DFT results

Crystal  Space group  Functional  Remark  Result
monoclinic AlMn3LaN4  P2/m, #10  r2SCAN meta-GGA  -  cell volume (Z = 4) 433.1 Å³; volume per atom 12.03 Å³
cubic Al2Ni  Fm-3m, #225  r2SCAN meta-GGA  -  unit cell volume 179.3 Å³; number of atoms in the cell 12; volume per atom 14.94 Å³
trigonal InHgCsI6  P312, #149  MS-B86bl  -  unit-cell volume 483.1 Å³; number of formula units Z 1
orthorhombic InGdBa2Se5  Cmc21, #36  HSE06+D3  -  volume of the conventional unit cell (Z = 4) 1027 Å³
orthorhombic Ta2YO6  Pmn21, #31  r2SCAN meta-GGA  -  unit cell volume 232.0 Å³; number of formula units Z 2
orthorhombic Sc4Sb3Te  Cmmm, #65  r2SCAN+rVV10  -  cell volume (Z = 2) 402.1 Å³
TiSi3O8  Immm  DFT (PBEsol)  -  unit cell volume 203.9 Å³; number of atoms in the cell 24
trigonal Be3HgS2Te2  P3m1, #156  DFT-LDA  doubtful: it relaxed to a cell whose proportions differ from the given one's by over 8%  unit cell volume 160.5 Å³; number of formula units Z 1; volume per atom 20.06 Å³
trigonal Sn2VS6  P-3m1, #164  PBE+D3(BJ)  -  cell volume 184.9 Å³; number of atoms in the cell 9
Hf3Ti3Mo2N8  P2/m  SOGGA  -  volume of the conventional unit cell 163.1 Å³; number of formula units Z 1
wurtzite aluminum nitride  -  PET-MAD-S 1.6+D3(BJ) (machine-learned potential)  -  unit cell volume (4 atoms) 41.21 Å³
Sr2AgO2Br  R-3m  SCAN  -  unit cell volume (hexagonal axes) 415.5 Å³; number of formula units Z 3
tetragonal Ir8Ta  I4/mmm, #139  DFT (PBEsol)  -  conventional cell volume (Z = 2) 258.9 Å³; volume per atom 14.38 Å³
monoclinic WNbS4  P2/m, #10  r2SCAN+rVV10  -  unit cell volume 111.6 Å³; number of atoms in the cell 6
tetragonal Ag4TeSe  P4mm, #99  HSE06 hybrid DFT  -  unit-cell volume 171.5 Å³; number of formula units Z 1
rhombohedral Pt7Ca2BaB2  R-3m, #166  r2SCAN meta-GGA  -  conventional cell volume (hexagonal axes, Z = 3) 619.2 Å³; volume per atom 17.20 Å³
tetragonal Ga2Os4MoTa  P4/mmm, #123  DFT (PBE)  -  conventional cell volume (8 atoms) 119.7 Å³
C-type gallium metaphosphate  Cc, #9  r2SCAN meta-GGA  -  unit cell volume 1844 Å³; number of atoms in the cell 156
tetragonal TaLaTe  P4/nmm, #129  MACE-MPA-0 (machine-learned potential)  -  unit cell volume 177.6 Å³; number of atoms in the cell 6
rhombohedral Zn2Cd2S3Se  R3m, #160  HSE06 hybrid DFT  -  unit cell volume (hexagonal axes, 24 atoms) 563.7 Å³
hexagonal ZnSrS2  P63mc, #186  r2SCAN meta-GGA  -  unit cell volume 194.4 Å³; number of formula units Z 2
InGa2P3  I-4m2  DFT-LDA  -  unit cell volume (Z = 2) 254.3 Å³; volume per atom 21.19 Å³
rhombohedral IrTi3Hf2  R-3m, #166  HSE06 hybrid DFT  -  unit cell volume (hexagonal axes, Z = 3) 324.6 Å³
tetragonal CdZnK6H10  I-42m, #121  PBEsol+D3  -  cell volume (36 atoms) 607.5 Å³